First-principles data

Crystal	Symmetry	System	Method	Electronic specific heat coefficient [mJ/(mol K²)]
MgRh2In	Fm-3m	-	PBEsol+DMFT	3.620
trigonal Rh3NiGa2	#164	applied [0001]–[11-20] shear of +2.25%	PBEsol+DMFT	26.682